Calculated properties

AlFeRu$_2$ (#225) by DFT-r2SCAN -> bulk modulus 232 GPa
KCN (Pmmn), electrons by r2SCAN + spin-orbit coupling -> peak relaxation-time-normalized power factor at 300 K with S at least 100 μV K⁻¹ in absolute value 6.5 ×10¹⁰ W/(m K² s)
half-Heusler RhHfAs (#216) by DFT-r2SCAN -> maximum longitudinal piezoelectric coefficient e$_{33}$* 0.32 C m⁻², longitudinal piezoelectric d constant maximised over direction 2.1 pC/N, maximum shear piezoelectric response d$_{shear}$ 3.6 pC/N, absolute hydrostatic piezoelectric constant d$_h$ 0.0 pC/N, largest longitudinal piezoelectric voltage constant 11.2 mV m/N, largest squared electromechanical coupling coefficient for thickness vibration 0.2 %
a-Al$_{0.57}$Si$_{0.33}$Y$_{0.1}$O$_{1.67}$ by r2SCAN+rVV10 (remark: a learned potential made the glass) -> mass density (ρ) 3.069 g/cm^3, E-modulus 107.973 GPa, mean coordination of the cations 4.496, mean bond length 1.830 Å, E$_{form}$ -3.186 eV atom⁻¹
GaGeSe$_3$ (#162) by r2SCAN+rVV10 -> in-plane (ab) electron effective mass 0.10 m_0, electron effective mass along c 0.21 m_0
intermetallic Zr2InGa (#123) by DFT-r2SCAN (remark: without LO-TO splitting) -> highest Γ-point phonon frequency 222 cm^-1
TiO2(B) (C2/m), +0.5% uniaxial strain along [010] by DFT-r2SCAN -> E$_{strain}$ 0.236 meV/atom, uniaxial normal stress (compression negative) 1.264 GPa
C8H8HgN4S2 (Fdd2) by r2SCAN+rVV10 -> theoretical direct band gap with SOC 2.88 eV
alpha-manganese(IV) oxide by DFT-HSE06 -> theoretical minimum vertical gap between the valence and conduction bands 3.10 eV; vs expt.: MnO2 (pyrolusite, P42/mnm): band gap = 0.25 eV
Bi2Al4O9 (Pbam), Bi 4f core level, reference: bismuth, in space group 166 by DFT-r2SCAN -> E$_B$ measured from E$_{VBM}$ 157.28 eV, shift in binding energy 0.28 eV, ΔBE (initial-state contribution) -1.26 eV, screening contribution to ΔE$_B$ 1.53 eV
Ag$_7$Pd$_5$Ba (#44) by DFT-r2SCAN -> lightness in the CIE L*a*b* color space 77, CIE 1976 a* coordinate 1, CIE b* 4, C* value in CIELAB color space 4
KNaNb$_2$O$_6$ (NKN) (#8) by DFT-PBEsol (remark: doubtful) -> hole effective mass (harmonic mean over directions) 1.524 m_0